Computed values

Sr2Sc2Si2O (I4/mmm) by DFT (r2SCAN) -> states at the Fermi level 0.042 per eV per atom